Computed values

r²SCAN predicts that MgB4 (Pnma) has a band edge's slope at 300 K (valence edge at a fixed lattice) of -0.01 meV/K, a band edge's zero point shift (valence edge at a fixed lattice) of 4 meV and a band edge's shift at 300 K (valence edge at a fixed lattice) of 2 meV.
r²SCAN predicts that ordered Ga0.25Al0.75Sb (P-43m, No. 215) has a band edge's slope at 300 K (conduction edge at a fixed lattice) of -0.11 meV/K, a band edge's zero point shift (conduction edge at a fixed lattice) of -14 meV and a band edge's shift at 300 K (conduction edge at a fixed lattice) of -40 meV.